DFT results

Formula & Symmetry & Case & Method & Remark & Result \\
\hline
ordered K₀.₇₅Rb₀.₂₅Cl & No. 65 & - & r2SCAN+D4 & - & formation energy -2.26 eV per atom \\
AgCoW$_{2}$ & Pmm2 & - & HSE06 hybrid DFT & - & density of states within about 0.2 eV of the Fermi level 0.502 states/eV per atom; mean Fermi velocity 5.467 10⁵ m/s \\
GaLaCa$_{2}$N & P4/mmm & - & r2SCAN meta-GGA & - & states at the Fermi level per eV per atom of its element (Ca 3d) 0.32; states at the Fermi level per eV per atom of its element (La 5d) 0.90; states at the Fermi level per eV per atom of its element (La 4f) 0.059; states at the Fermi level per eV per atom of its element (Ga 4s) 0.022; states at the Fermi level per eV per atom of its element (Ga 4p) 1.76; states at the Fermi level per eV per atom of its element (N 2p) 0.043 \\
CuSnOF7 & P-1 & - & r2SCAN+rVV10 & the magnetic order is undecided & largest atomic moment 1.13 μB; magnetisation 0.15 T; size of the spin polarisation at Fermi level 45 %; lead of parallel spins over the best other order -43 meV per magnetic atom \\
CuPt$_{2}$Ni & R-3m & - & r2SCAN meta-GGA & - & reflectance (450 nm) 64 %; reflectance (550 nm) 66 %; reflectance (633 nm) 68 %; reflectance (650 nm) 69 % \\
NiFeP & P-62m & - & r2SCAN meta-GGA & - & states at the Fermi level per eV per atom of its element (Fe 3d) 0.79; states at the Fermi level per eV per atom of its element (Ni 3d) 0.25; states at the Fermi level per eV per atom of its element (P 3p) 0.12 \\
(0 0 1)-oriented AlCu$_{3}$Se$_{4}$ surface & I-42m & top layer half a plane of Cu, then 2 Se & r2SCAN meta-GGA & - & outer atoms move out from slab middle (Cu) -2.31 Å \\
GaCuZr$_{4}$ & P4/mcc & - & r2SCAN meta-GGA & - & states at the Fermi level 0.98 per eV per atom \\
TiS$_{2}$/single-layer antimonene junction & - & - & r2SCAN+rVV10 with HSE06 band edges & this method failed a lab check: a barrier's change between two contacts, against spectra & electron barrier 1.638 eV; hole barrier -0.169 eV \\
palladium disulfide (PdS$_{2}$) & C2/m & holes & r2SCAN+SOC & The undoped crystal's own electrons and holes change the coefficient by 10 μV/K or more up to 10¹⁹ per cm³ at 300 K, up to 10²⁰ at 600 K and up to 10²⁰ at 900 K, and the second set's often at heavier doping and lower temperature too. Those values, of which some even have their sign reversed, hang on the gap, and on giving electrons and holes the same relaxation time. r2SCAN usually makes a gap too narrow. HSE06 gives these bands a gap of 0.84 eV & Seebeck coefficient at 600 K (doping 1e+18 per cm³) -65 μV/K; Seebeck coefficient at 600 K (doping 1e+19 per cm³) -13 μV/K; Seebeck coefficient at 600 K (doping 1e+20 per cm³) 199 μV/K; Seebeck coefficient at 600 K (doping 1e+21 per cm³) 80 μV/K \\
BaRhCoP2 & I-4m2 & - & DFT (PBEsol) & - & density of states within about 0.2 eV of the Fermi level 0.778 states/eV per atom; shear modulus (Hill average) 54.58 GPa; Young's modulus (Hill average) 137.7 GPa; elastic constant C11 179.7 GPa; elastic constant C12 63.87 GPa; elastic constant C13 64.05 GPa \\
Sc$_{7}$SiS$_{5}$ & Cmcm & - & r2SCAN meta-GGA & - & nearest neighbours (Sc–S) 2.50 Å; nearest neighbours (Sc–Si) 2.68 Å \\
SnZrS$_{4}$ & Pmc2$_{1}$ & sheet, 1 layer thick & LAK & - & surface ionization energy 7.06 eV \\
Ga$_{9}$Co$_{2}$Ca$_{3}$ & Immm & - & r2SCAN meta-GGA & - & largest spin moment within a sphere 1.44 μB \\
MgAg4Zn3 & P4/mmm & - & r2SCAN meta-GGA & - & field gradient Vzz (Mg) -0.13 ×10²¹ V/m²; field gradient's asymmetry (Mg) 0.00; quadrupole coupling size (Mg) 0.613 MHz; highest NQR line (Mg) 0.184 MHz; field gradient Vzz (Ag) -0.98 ×10²¹ V/m²; field gradient's asymmetry (Ag) 0.37 \\
C$_{5}$H$_{9}$NO$_{3}$S & P-1 & - & r2SCAN+rVV10 & - & distance to the next valence band 0.22 eV \\